Hf3O4 in C2/c was studied in r2SCAN meta-GGA, where its calculated energy gap equals 0.0 eV.
Ge3N4 in Cmmm was studied in DD-r2SCANH with spin-orbit coupling, where its calculated energy gap equals 1.6 eV.
B2F8InK in P-3 was studied in HSE06 hybrid DFT, where its calculated energy gap equals 5.9 eV.
Within HISS+SOC, the (010) surface of SnPtO4 in Cmmm (6.6 Å film) is found to have a calculated energy gap of 1.9 eV.
Be2PtS3 in P-4m2 was studied in HSE06 hybrid DFT, where its calculated energy gap equals 2.4 eV.
HgMgTe4Zn2 in P-4m2 (at the lattice parameters of CdHgZn2Te4) was studied in HSE06 hybrid DFT, where its calculated energy gap equals 1.5 eV.
Within HSE06 hybrid DFT, Br4Cl2NbRb2 in I4/mmm is found to have a calculated energy gap of 1.6 eV.
Within MS-PBEl, As2NbZr in P-6m2 is found to have a calculated energy gap of 0.0 eV.
Within HSE12, In2PAs in P3m1 is found to have a calculated energy gap of 1.1 eV.
Sn3Sb in Imm2 was studied in r2SCAN+rVV10, where its calculated energy gap equals 0.0 eV.
Within HSEsol, CN2Nb2W2 in C2 (atomic ordering with C2 symmetry) is found to have a calculated energy gap of 0.0 eV.
Sr2SeO5 in I4mm was studied in HSE06 hybrid DFT, where its calculated energy gap equals 3.8 eV.
HfO3Sn in Pm-3m was studied in RS-DDH, where its calculated energy gap equals 2.7 eV.
The (10-10) facet of La3PtRh2Sn3 in P-62m (12.9 Å thin film) was studied in HSE06 hybrid DFT, where its calculated energy gap equals 0.0 eV.
Within HSE06 hybrid DFT, Br4Cl2Cs2Pd in I4/mmm is found to have a calculated energy gap of 1.4 eV.
SrPbGe2O6 in Fm-3m (-1.5% uniaxial strain along [111]) was studied in HSE06 hybrid DFT, where its calculated energy gap equals 1.3 eV.